When O on P's site in Ag3Sn2Ge3P6 [I-43m] (in the growth that favours it most) is calculated with r²SCAN with HSE06 band edges, the formation energy with Fermi level in mid gap is 1.99 eV.
When F replacing O (F_O) in Ba3 O7 Sr4 [Immm] (Wyckoff site 4j, x = 0.5, y = 0, z = 0.07, optimal growth conditions for forming the defect) is calculated with r²SCAN with HSE06 band edges (remark: further charges may be stable), the formation energy with Fermi level in mid gap is -1.10 eV.
When La on Cu's site in La3Cu3Sb4 [I-43d] (in the growth that favours it most) is calculated with r²SCAN with HSE06 band edges (remark: further charges may be stable), the formation energy with Fermi level in mid gap is 5.30 eV.
We ran r²SCAN with HSE06 band edges on Te replacing As (Te_As) in CdSb-type zinc monoarsenide (under the most favorable growth conditions for the defect) (remark: further charges may be stable) and found that its formation energy with Fermi level in mid gap is 1.17 eV.
We ran r²SCAN with HSE06 band edges on interstitial O in AgMoO2(PO4) [P21/c] (in the growth that favours it most) and found that its formation energy with Fermi level in mid gap is 2.05 eV.
We ran r²SCAN with HSE06 band edges on a vacancy on the Sr sublattice (V_Sr) in Ga1 Nb1 O6 Sr2 [I4/m] (under the most favorable growth conditions for the defect) (remark: further charges may be stable) and found that its formation energy with Fermi level in mid gap is 0.48 eV.
We ran r²SCAN with HSE06 band edges on a vacancy on the O sublattice (V_O) in Ruddlesden–Popper Ba₃Zr₂O₇ (2b lattice site, (x, y, z) = (0, 0, 0.5), growth limit where this defect forms most easily) (remark: further charges may be stable) and found that its formation energy with Fermi level in mid gap is -1.90 eV.
When N replacing O (N_O) in rutile (titania) (under the most favorable growth conditions for the defect) is calculated with r²SCAN with HSE06 band edges (remark: further charges may be stable), the formation energy with Fermi level in mid gap is 1.97 eV.
When a vacancy on the Zr sublattice (V_Zr) in BaZrO₃ (BZO) [I4/mcm] (under the most favorable growth conditions for the defect) is calculated with r²SCAN with HSE06 band edges, the formation energy with Fermi level in mid gap is 2.34 eV.
We ran r²SCAN with HSE06 band edges on O vacancy in Ba2LaTaO6 [C2/m] (site 8j at 0.04 0.27 0.31, in the growth that favours it most) (remark: further charges may be stable) and found that its formation energy with Fermi level in mid gap is -1.60 eV.
When Si replacing Ga (Si_Ga) in rhombohedral lanthanum gallium oxide [R3̄c] (under the most favorable growth conditions for the defect) is calculated with r²SCAN with HSE06 band edges (remark: further charges may be stable), the formation energy with Fermi level in mid gap is 0.43 eV.
We ran r²SCAN with HSE06 band edges on Al replacing Zn (Al_Zn) in Ag1 In1 S4 Zn2 [I4̄2m] (under the most favorable growth conditions for the defect) and found that its formation energy with Fermi level in mid gap is 0.11 eV.
When a vacancy on the S sublattice (V_S) in Cd5 O1 S4 [I4̄m2] (defect at 4f (0, 0.5, 0.05), synthesis conditions under which it forms most readily) is calculated with r²SCAN with HSE06 band edges (remark: further charges may be stable), the formation energy with Fermi level in mid gap is 0.35 eV.
We ran r²SCAN+rVV10 with HSE06 band edges on Cl on S's site in SrY2S4 [Cmcm] (site 4c at 0 0.45 0.25, in the growth that favours it most) and found that its formation energy with Fermi level in mid gap is -1.19 eV.
We ran r²SCAN with HSE06 band edges on N replacing Si (N_Si) in Ca3 O1 Si1 [Pnma] (under the most favorable growth conditions for the defect) and found that its formation energy with Fermi level in mid gap is 2.40 eV.
We ran r²SCAN with HSE06 band edges on N replacing S (N_S) in Ag1 B1 Hg2 S4 [Pmn2₁] (2a site at x = 0, y = 0.08, z = 0.61, growth conditions giving the lowest defect formation energy) and found that its formation energy with Fermi level in mid gap is 3.70 eV.